DFT (r2SCAN) predicts that Zr2TiO6 in Pbcn, orthorhombic has a total magnetic moment per formula unit of 0.00 μB. WC gives Na2Fe2OSe2 in I4/mmm (remark: other calculations of this phase find no net moment) a total spin moment per formula unit of 7.99 μB. r2SCAN+rVV10 gives InC3Te in P-6m2, hexagonal a total magnetic moment of 0.00 μB/formula unit. DFT (r2SCAN) gives Nb3Tc in Fm-3m, cubic a magnetic moment of 0.00 μB per formula unit. DFT (r2SCAN) gives Zr5Si2C2N6 in R-3m, rhombohedral a magnetic moment of 0.00 μB per formula unit. r2SCANh predicts that BaS2 in C2/c has a magnetic moment per formula unit of 0.00 μB. GAM predicts that FeCo3Ni8 in P-31m has a total spin moment of 13.64 μB/formula unit. MS2 predicts that Cs18Ti4O17 in P-1, triclinic has a net magnetic moment of 0.00 μB per formula unit. DFT (r2SCAN) predicts that MnFe2Zn6 in C2/m, monoclinic has a magnetic moment of 8.61 μB/formula unit. PBE+rVV10L predicts that Y6FeCu3 in P-6, hexagonal has a total magnetic moment of 0.40 μB/formula unit. DFT (r2SCAN) gives Zr4GeSb3 in Pm-3m, cubic a magnetic moment per formula unit of 0.00 μB. r2SCAN+U predicts that MgRh2TiO6 in Pc has a total magnetic moment of 0.00 μB per formula unit.